First-principles data

Q: What does r2SCAN+rVV10 give for K₃CrS₄ in Fmm2?
A: The total magnetic moment is 1.00 μB per formula unit.

Task: estimate the HSE12s result for Fe3RhSi4 in R3.
Answer: magnetic moment 7.06 μB/formula unit

Task: estimate the DFT-r2SCAN result for MnOsSb in F4̄3m.
Answer: total spin moment 0.00 μB/formula unit

Q: What does r2SCAN+rVV10 give for tetragonal TlInTe₂?
A: The net magnetic moment per f.u. is 0.00 μB.